Simulation summary

Au$_3$Ba$_2$Bi (space group Fmmm, No. 69) by r2SCAN meta-GGA => absorption of a small sphere in water (400 to 700 nm) 20 μm²/μm³, absorption of a small sphere in water (700 to 1350 nm) 5.2 μm²/μm³
RuY$_3$Zn (space group Fmmm, No. 69) by r2SCAN meta-GGA => absorption of a small sphere in water (400 to 700 nm) 16 μm²/μm³, absorption of a small sphere in water (700 to 1350 nm) 5.8 μm²/μm³
Zr2NiIr (space group P21/m) by r2SCAN meta-GGA => absorption of a small sphere in water (400 to 700 nm) 14 μm²/μm³, absorption of a small sphere in water (700 to 1350 nm) 4.6 μm²/μm³
Y6AlTe3Se2 (space group C2/m) by r2SCAN+rVV10 => absorption of a small sphere in water (400 to 700 nm) 24 μm²/μm³, absorption of a small sphere in water (700 to 1350 nm) 12 μm²/μm³
Al$_3$Ir$_2$La$_2$ (space group C2/m, No. 12) by r2SCAN meta-GGA => absorption of a small sphere in water (400 to 700 nm) 17 μm²/μm³, absorption of a small sphere in water (700 to 1350 nm) 6.1 μm²/μm³
InLa$_2$Pd (space group P4/mmm, No. 123) by r2SCAN meta-GGA => absorption of a small sphere in water (400 to 700 nm) 20 μm²/μm³, absorption of a small sphere in water (700 to 1350 nm) 5.4 μm²/μm³
Ga$_3$Rh$_4$Sc$_2$ (space group C2/m, No. 12) by r2SCAN meta-GGA => absorption of a small sphere in water (400 to 700 nm) 14 μm²/μm³, absorption of a small sphere in water (700 to 1350 nm) 4.8 μm²/μm³
Zr6CoSi2 (space group P-62m) by r2SCAN meta-GGA => absorption of a small sphere in water (400 to 700 nm) 15 μm²/μm³, absorption of a small sphere in water (700 to 1350 nm) 4.9 μm²/μm³
Pd3Au2Sn2 (space group R-3m) by r2SCAN meta-GGA => absorption of a small sphere in water (400 to 700 nm) 23 μm²/μm³, absorption of a small sphere in water (700 to 1350 nm) 5.7 μm²/μm³
AlAsBa$_2$Sb (space group P2$_1$/m, No. 11) by r2SCAN+rVV10 => absorption of a small sphere in water (400 to 700 nm) 11 μm²/μm³, absorption of a small sphere in water (700 to 1350 nm) 7.7 μm²/μm³
Ir$_3$Si$_4$Y$_2$ (space group Cmce, No. 64) by r2SCAN meta-GGA => absorption of a small sphere in water (400 to 700 nm) 16 μm²/μm³, absorption of a small sphere in water (700 to 1350 nm) 5.9 μm²/μm³
MgSc$_6$Zn$_5$ (space group Immm, No. 71) by r2SCAN meta-GGA => absorption of a small sphere in water (400 to 700 nm) 18 μm²/μm³, absorption of a small sphere in water (700 to 1350 nm) 6.2 μm²/μm³
B$_4$Ca$_2$Rh$_5$ (space group Fmmm, No. 69) by r2SCAN meta-GGA => absorption of a small sphere in water (400 to 700 nm) 18 μm²/μm³, absorption of a small sphere in water (700 to 1350 nm) 4.9 μm²/μm³
BaRh2B2 (space group I4/mmm) by r2SCAN meta-GGA => absorption of a small sphere in water (400 to 700 nm) 16 μm²/μm³, absorption of a small sphere in water (700 to 1350 nm) 8.3 μm²/μm³
Hf$_4$Ru$_3$Zn (space group Pmmm, No. 47) by r2SCAN meta-GGA => absorption of a small sphere in water (400 to 700 nm) 12 μm²/μm³, absorption of a small sphere in water (700 to 1350 nm) 3.2 μm²/μm³
AsP$_2$Se$_3$Y$_6$ (space group C2/m, No. 12) by r2SCAN meta-GGA => absorption of a small sphere in water (400 to 700 nm) 9.0 μm²/μm³, absorption of a small sphere in water (700 to 1350 nm) 25 μm²/μm³